DFT results

r²SCAN gives RhPdSi2 (space group P2_1/c, no. 14) an average volume per atom of 14.2 Å³ per atom.
PET-OMAD-S (machine-learned potential) gives MgCdSe2 (space group R-3m) (remark: without LO-TO splitting) a highest optical phonon frequency at Γ of 243 cm-1.